Calculated properties

PET-OMAD, harmonic (on a structure that the potential relaxed and DFT didn't) predicts that IBr2Cl (Pmma) has a ratio of the lowest phonon gap's upper edge to its lower (1 if there is no gap) by a learned potential of 1.34, a zero-point energy by a learned potential of 19.8 meV per atom, a vibrational entropy at 298 K by a learned potential of 197.6 J/(mol K) and a harmonic heat capacity at 298 K by a learned potential of 96.8 J/(mol K). a learned potential, harmonic, on a structure that the potential relaxed and DFT didn't predicts that hexagonal MgGaSe<sub>2</sub>Br (P6<sub>3</sub>mc) has a ratio of the lowest phonon gap's upper edge to its lower (1 if there is no gap) by a learned potential of 1.21, a zero-point energy by a learned potential of 30.7 meV per atom and a vibrational entropy at 298 K by a learned potential of 175.0 J/(mol K). PET-MAD, harmonic (on a structure that the potential relaxed and DFT didn't) predicts that Cs2Ba8Te9 (R-3m) has a ratio of the lowest phonon gap's upper edge to its lower (1 if there is no gap) by a learned potential of 1, a zero-point energy by a learned potential of 14.1 meV per atom, a vibrational entropy at 298 K by a learned potential of 980 J/(mol K) and a harmonic heat capacity at 298 K by a learned potential of 467 J/(mol K). a learned potential, harmonic, on a structure that the potential relaxed and DFT didn't predicts that cubic ZrV<sub>2</sub>H<sub>4</sub> (Fd-3m) (element: H) has a ratio of the lowest phonon gap's upper edge to its lower (1 if there is no gap) by a learned potential of 3.27, a zero-point energy by a learned potential of 156.9 meV per atom, a vibrational entropy at 298 K by a learned potential of 93.1 J/(mol K), a mean frequency of H's vibrations by a learned potential of 1327 cm⁻¹ and a root-mean-square displacement of H along one axis at 298 K by a learned potential of 0.131 Å. a learned potential, harmonic, on a structure that the potential relaxed and DFT didn't predicts that orthorhombic LaNiHg<sub>2</sub> (Cmcm) has a ratio of the lowest phonon gap's upper edge to its lower (1 if there is no gap) by a learned potential of 1, a zero-point energy by a learned potential of 18.7 meV per atom and a vibrational entropy at 298 K by a learned potential of 181.2 J/(mol K). PET-OMAD, harmonic (on a structure that the potential relaxed and DFT didn't) predicts that tetragonal Cu<sub>3</sub>SbTe<sub>4</sub> (I-42m) has a ratio of the lowest phonon gap's upper edge to its lower (1 if there is no gap) by a learned potential of 1, a zero-point energy by a learned potential of 22.3 meV per atom, a vibrational entropy at 298 K by a learned potential of 342.4 J/(mol K) and a harmonic heat capacity at 298 K by a learned potential of 192.8 J/(mol K). PET-OMAD, harmonic (on a structure that the potential relaxed and DFT didn't) gives hexagonal NbCoP<sub>2</sub> (P6<sub>3</sub>/mmc) (element: Co, at: M) a ratio of the lowest phonon gap's upper edge to its lower (1 if there is no gap) by a learned potential of 1.13, a zero-point energy by a learned potential of 48.0 meV per atom, a vibrational entropy at 298 K by a learned potential of 92.4 J/(mol K), a harmonic heat capacity at 298 K by a learned potential of 86.8 J/(mol K), a lowest phonon at M (negative if imaginary) by a learned potential of 123 cm⁻¹ and a mean frequency of Co's vibrations by a learned potential of 215 cm⁻¹. PET-OMat, harmonic (on a structure that the potential relaxed and DFT didn't) predicts that Li3Cr2O5 (P1) has a ratio of the lowest phonon gap's upper edge to its lower (1 if there is no gap) by a learned potential of 1, a zero-point energy by a learned potential of 68.8 meV per atom, a vibrational entropy at 298 K by a learned potential of 156 J/(mol K) and a harmonic heat capacity at 298 K by a learned potential of 190 J/(mol K). a learned potential, harmonic, on a structure that the potential relaxed and DFT didn't gives orthorhombic TiIrGe (Pnma) (element: Ge) a ratio of the lowest phonon gap's upper edge to its lower (1 if there is no gap) by a learned potential of 1, a zero-point energy by a learned potential of 33.9 meV per atom, a vibrational entropy at 298 K by a learned potential of 95.1 J/(mol K), a mean frequency of Ge's vibrations by a learned potential of 221 cm⁻¹ and a root-mean-square displacement of Ge along one axis at 298 K by a learned potential of 0.069 Å. a learned potential, harmonic, on a structure that the potential relaxed and DFT didn't gives WMoO6 (Pc) a ratio of the lowest phonon gap's upper edge to its lower (1 if there is no gap) by a learned potential of 1.47, a zero-point energy by a learned potential of 77.0 meV per atom and a vibrational entropy at 298 K by a learned potential of 147.2 J/(mol K). PET-MAD, harmonic (on a structure that the potential relaxed and DFT didn't) gives tetragonal TaW<sub>2</sub>H<sub>8</sub> (P4/mmm) (element: H) a ratio of the lowest phonon gap's upper edge to its lower (1 if there is no gap) by a learned potential of 3.95, a zero-point energy by a learned potential of 175.7 meV per atom, a vibrational entropy at 298 K by a learned potential of 116 J/(mol K), a harmonic heat capacity at 298 K by a learned potential of 92 J/(mol K), a mean frequency of H's vibrations by a learned potential of 1245 cm⁻¹ and a root-mean-square displacement of H along one axis at 298 K by a learned potential of 0.126 Å. PET-MAD, harmonic (on a structure that the potential relaxed and DFT didn't) gives CuTa3S6 (C2/m) a ratio of the lowest phonon gap's upper edge to its lower (1 if there is no gap) by a learned potential of 1.36, a zero-point energy by a learned potential of 41.7 meV per atom, a vibrational entropy at 298 K by a learned potential of 294 J/(mol K) and a harmonic heat capacity at 298 K by a learned potential of 222 J/(mol K). PET-MAD, harmonic, on a structure that the potential relaxed and DFT didn't gives Ba2Ta4Se5S3 (Cm) a ratio of the lowest phonon gap's upper edge to its lower (1 if there is no gap) by a learned potential of 1.15, a zero-point energy by a learned potential of 32.5 meV per atom and a vibrational entropy at 298 K by a learned potential of 472 J/(mol K). a learned potential, harmonic, on a structure that the potential relaxed and DFT didn't predicts that orthorhombic NiIr<sub>2</sub> (Cmcm) (element: Ni) has a ratio of the lowest phonon gap's upper edge to its lower (1 if there is no gap) by a learned potential of 1, a zero-point energy by a learned potential of 31.1 meV per atom, a vibrational entropy at 298 K by a learned potential of 96.9 J/(mol K), a mean frequency of Ni's vibrations by a learned potential of 207 cm⁻¹ and a root-mean-square displacement of Ni along one axis at 298 K by a learned potential of 0.062 Å. PET-OMat, harmonic (on a structure that the potential relaxed and DFT didn't) gives hexagonal PuCrH<sub>9</sub> (P-6m2) a ratio of the lowest phonon gap's upper edge to its lower (1 if there is no gap) by a learned potential of 1.36, a zero-point energy by a learned potential of 182.0 meV per atom, a vibrational entropy at 298 K by a learned potential of 94 J/(mol K) and a harmonic heat capacity at 298 K by a learned potential of 96 J/(mol K). a learned potential, harmonic, on a structure that the potential relaxed and DFT didn't gives TlSe-type TlInSe<sub>2</sub> (element: Tl) a ratio of the lowest phonon gap's upper edge to its lower (1 if there is no gap) by a learned potential of 1.24, a zero-point energy by a learned potential of 20.0 meV per atom, a vibrational entropy at 298 K by a learned potential of 189.6 J/(mol K), a mean frequency of Tl's vibrations by a learned potential of 41 cm⁻¹ and a root-mean-square displacement of Tl along one axis at 298 K by a learned potential of 0.176 Å.